First-principles data

## cubic ZrW2 [Fd-3m, cubic], (100) face
r2SCAN results
E_vac − EF: 3.9 eV

## B2 YbTl, (100) face, outermost layer half a plane of Tl, subsurface Yb
r2SCAN results
E_vac − EF: 4.0 eV

## monoclinic Au3InSbBi [P2_1/m, monoclinic], (010) face, slab thickness = 8.2 Å
AM05 results
E_vac − EF: 3.9 eV

## lacunar spinel AlMo4S8 [F-43m, cubic], (100) face
PBEsol results
E_vac − EF: 5.0 eV

## Zr3GaC2 [P63/mmc], (10-10) surface
r2SCAN results
E_vac − EF: 3.4 eV

## double perovskite Ba2NiOsO6, (100) face, outermost layer NiOsO4, subsurface Ba2O2
r2SCAN results
E_vac − EF: 5.0 eV

## tetragonal Mg2CoIr5B2 [P4/mbm, tetragonal], (100) face, outermost layer Mg, subsurface Ir
r2SCAN results
E_vac − EF: 4.6 eV

## orthorhombic HfPdAu2 [Pmmn, orthorhombic], (021) face
r2SCAN results
E_vac − EF: 4.6 eV

## orthorhombic dibarium silicide [Pnma, orthorhombic], (101) face, outermost layer Ba, subsurface BaSi
r2SCAN results
E_vac − EF: 2.0 eV

## CaF2-type nickel disilicide, (100) face, outermost layer half a plane of Ni, subsurface 2 Si
r2SCAN results
E_vac − EF: 4.8 eV
experimental value: NiSi2 (Fm-3m): work function 5.03 eV

## orthorhombic V5GaC2 [Immm, orthorhombic], (103) face
r2SCAN results
E_vac − EF: 4.9 eV

## rhombohedral Sc4PdPt2 [R-3m, rhombohedral], (01-12) face, outermost layer half a plane of Pd, subsurface 2 Sc
r2SCAN results
E_vac − EF: 3.1 eV

## tetragonal Ti4TaN4 [I4/m, tetragonal], (001) face, outermost layer Ti4TaN4, subsurface Ti4TaN4
r2SCAN results
E_vac − EF: 2.9 eV

## tetragonal Mg4RhPd [P4/mmm, tetragonal], (100) face, outermost layer Mg2Pd, subsurface Mg2Rh
r2SCAN results
E_vac − EF: 3.5 eV

## face-centered cubic palladium, (211) face
PBEsol results
E_vac − EF: 5.1 eV
experimental value: Pd (Fm-3m): work function 5 eV (polycrystal, outgassed and annealed at high temperature in high vacuum)

## TbFeSi [P4/nmm], (001) surface
r2SCAN results
E_vac − EF: 2.5 eV